DFT results

1. Hf2Zr2Al3 [P6/mmm]: HSE06 hybrid DFT volume of the unit cell 136.7 Å³, number of formula units Z 1
2. cubic SrNbO3: r2SCAN meta-GGA volume of the unit cell (5 atoms) 65.85 Å³, volume per atom 13.17 Å³
3. Ac4Te5S [Pmc21]: r²SCAN+rVV10 volume of the unit cell 713.4 Å³, number of formula units Z 2
4. CsK2(CO3)2 [C2/m]: r2SCAN meta-GGA volume of the unit cell (22 atoms) 405.2 Å³, volume per atom 18.42 Å³
5. TaPt3 [P21/m]: MACE-MPA-0 (a learned potential that was trained on PBE), at its own relaxed structure and not DFT's volume of the unit cell 253.6 Å³, number of atoms in the cell 16
6. Sr2TlInCl2Br4 [Pm]: PET-OMAD-S (machine-learned potential) volume of the unit cell 330.4 Å³, number of formula units Z 1
7. TiMoSi2 [Pmm2]: DFT (PBEsol) volume of the unit cell 57.20 Å³, number of formula units Z 1, volume per atom 14.30 Å³
8. Ti3CuZn2 [P4/mmm]: PET-OMat-S (machine-learned potential) volume of the unit cell (6 atoms) 90.95 Å³, volume per atom 15.16 Å³
9. Sc4NbV3Si4 [I-42m]: r2SCAN meta-GGA volume of the unit cell 410.0 Å³, number of formula units Z 2, volume per atom 17.09 Å³
10. Pt4Ag [I4/m]: MACE-MPA-0 (machine-learned potential) volume of the unit cell 158.9 Å³, number of formula units Z 2, volume per atom 15.89 Å³
11. MgAg2SiS4 [I-42m]: HSE06 hybrid DFT volume of the unit cell 350.0 Å³, number of formula units Z 2
12. ScAlN2 [P3m1]: DFT-LDA volume of the unit cell 47.53 Å³, number of formula units Z 1
13. Ta4GaSi [P4/mcc]: r2SCAN meta-GGA volume of the unit cell 196.7 Å³, number of atoms in the cell 12
14. SnMoO4 [I41md]: r2SCAN meta-GGA volume of the unit cell (24 atoms) 282.5 Å³, volume per atom 11.77 Å³
15. perovskite DyVO3: r²SCAN+U volume of the unit cell (20 atoms) 224.8 Å³
16. Ti3GeO8 [P2/m]: r²SCANh volume of the unit cell 120.5 Å³, number of atoms in the cell 12, volume per atom 10.04 Å³